DFT results

We ran SOGGA on zinc cadmium mercury arsenide (Zn2CdHgAs8) [C222, No. 21] and found that its cell volume V (24 atoms) is 537.5 Å³ and its volume per atom is 22.40 Å³.
When Hg2 S5 Se1 Zn4 [P3m1, No. 156] is calculated with PBEsol, the cell volume V (Z = 1) is 260.2 Å³.
When ScCo3B [Pm-3m] is calculated with PBE, the cell volume V is 57.35 Å³ and the number of formula units Z is 1.
We ran PBEsol on Fe1 Hf1 Ni1 O6 Ti1 [R3, No. 146] and found that its cell volume V (hexagonal axes, 30 atoms) is 318.0 Å³.
We ran r2SCAN+U on As2 Co2 O7 [Cm, No. 8] and found that its cell volume V (22 atoms) is 261.4 Å³.
When cesium potassium molybdenum chloride (Cs2KMoCl6) [Fm-3m, No. 225] is calculated with HSE06, the cell volume V (40 atoms) is 1301 Å³.
We ran r2SCAN+D3(BJ)-ATM+SOC on intermetallic Ca2HgSn [I4/mmm, No. 139] and found that its cell volume V is 217.4 Å³ and its number of atoms in the cell is 8.
When Ge1 O8 Si1 Sr4 [F222, No. 22] is calculated with MACE-MPA-0 (machine-learned potential), the cell volume V is 906.9 Å³ and the number of formula units Z is 4.
When intermetallic Zr4Cu3Ni5Sn4 [P-43m, No. 215] is calculated with vdW-DF2, the cell volume V (Z = 1) is 277.9 Å³.
When ZrRu2Sn [Fm-3m] is calculated with optPBE-vdW, the cell volume V (Z = 4) is 273.3 Å³.
We ran OFR2 on LiTiNO [Pmmn] and found that its cell volume V (8 atoms) is 71.99 Å³ and its volume per atom is 8.999 Å³.
When Cs2 Ge1 Si1 [Ibca, No. 73] is calculated with r2SCAN, the cell volume V is 2456 Å³ and the number of atoms in the cell is 64.
When Al1 Co2 Ru3 Sc8 Zr4 [Immm, No. 71] is calculated with r2SCAN, the cell volume V is 716.8 Å³ and the number of atoms in the cell is 36.
We ran LDA on C11b CuZr2 and found that its cell volume V (Z = 2) is 108.6 Å³ and its volume per atom is 18.10 Å³.
We ran r2SCAN on scandium chromium carbide (ScCrC2) [P63/mmc, No. 194] and found that its cell volume V (Z = 2) is 83.20 Å³.
When Bi1 Ca1 S1 Se1 [R3m, No. 160] is calculated with PET-OMat-S (machine-learned potential), the cell volume V (hexagonal axes, 12 atoms) is 321.4 Å³ and the volume per atom is 26.78 Å³.
When PdAu5Ni4 [Cmmm] is calculated with HSE06 (remark: doubtful), the cell volume V is 303.5 Å³ and the number of atoms in the cell is 20.
We ran r2SCAN on intermetallic Hf2Cu2Ga3 [Cmmm, No. 65] and found that its cell volume V is 442.7 Å³, its number of atoms in the cell is 28 and its volume per atom is 15.81 Å³.
We ran r2SCAN on strontium calcium sulfide (SrCa4S5) [C2/m, No. 12] and found that its cell volume V is 479.8 Å³ and its number of formula units Z is 2.
We ran PET-OMAD-S (machine-learned potential) on rock-salt SrS [Fm-3m, No. 225] and found that its cell volume V (Z = 4) is 212.8 Å³.
When TaHg3 [P-6m2] is calculated with TM, the cell volume V (Z = 1) is 80.14 Å³.
When bismuth titanium oxide (BiTiO3) [P-1, No. 2] is calculated with r2SCAN+U+rVV10, the cell volume V is 1098 Å³ and the number of formula units Z is 16.
We ran r2SCAN on silver zinc indium selenide (AgZn2InSe4) [I-42m, No. 121] and found that its cell volume V is 404.1 Å³ and its number of atoms in the cell is 16.
When L10 NiCu is calculated with PBE, the cell volume V (2 atoms) is 22.71 Å³.
When copper molybdenum oxide (Cu3Mo2O9) [Pnma, No. 62] is calculated with r2SCAN+U, the cell volume V is 776.7 Å³ and the number of atoms in the cell is 56.
We ran PET-MAD-S 1.6 (machine-learned potential) on tantalum vanadium oxide (TaVO5) [Pmn21, No. 31] and found that its cell volume V is 181.5 Å³ and its number of atoms in the cell is 14.
When IrRu5 [Cmmm] is calculated with MACE-MPA-0 (machine-learned potential), the cell volume V (Z = 2) is 169.4 Å³ and the volume per atom is 14.12 Å³.
When Na4Sn [R-3m] is calculated with r2SCAN, the cell volume V (hexagonal axes) is 430.9 Å³ and the number of atoms in the cell is 15.
When intermetallic TmAl [Pbcm, No. 57] is calculated with r2SCAN, the cell volume V (Z = 8) is 357.6 Å³ and the volume per atom is 22.35 Å³.
We ran r2SCAN on hafnium molybdenum oxide (HfMo2O6) [P21/c, No. 14] and found that its cell volume V is 411.1 Å³ and its number of atoms in the cell is 36.
When YPt2Zn [P4/mmm] is calculated with N12, the cell volume V is 68.94 Å³ and the number of atoms in the cell is 4.
When intermetallic Ba3Au2Al9 [Immm, No. 71] is calculated with r2SCAN, the cell volume V (Z = 2) is 681.0 Å³.